Hf4Fe (I4/m) by r²SCAN => total spin moment per formula unit 0.33 μB
K2O (P-3m1) by r2SCAN+rVV10 => total spin moment per formula unit 0.00 μB
Sc2MgZn2 (P4/mbm) by GGA-PBE => total spin moment per formula unit 0.00 μB
NiRh3Al3 (R-3) by r²SCAN => total spin moment per formula unit 0.00 μB
In16SbTe7S16 (Cmm2) by HSEsol (remark: the magnetic order is undecided) => total spin moment per formula unit 1.00 μB
Sc7Sb (Fm-3m) by r²SCAN => total spin moment per formula unit 3.10 μB
Y2GaSe (Cmcm) by r²SCAN => total spin moment per formula unit 0.00 μB
BeB2O4 (P-1) by r²SCAN => total spin moment per formula unit 0.00 μB
Ba2Ag2PbBi2Te4 (R-3m) by r2SCANh => total spin moment per formula unit 0.00 μB
BaHfSe3 (Pnma) by r²SCAN => total spin moment per formula unit 0.00 μB
Heusler FeCo2Ga by r2SCAN+SOC => total spin moment per formula unit 5.16 μB
Ag2MnSiS3Se (Cm) by LAK (remark: another spin order may be lower) => total spin moment per formula unit 5.00 μB
V3GeC2 (P63/mmc) by r²SCAN => total spin moment per formula unit 0.00 μB
Na3LiV4O12 (C2) by r²SCAN => total spin moment per formula unit 0.00 μB
cubic Laves phase TaCo2 by HSE => total spin moment per formula unit 4.47 μB
Hf6Ti3Ta3WAl8 (Cmm2) by GGA-PBEsol => total spin moment per formula unit 0.00 μB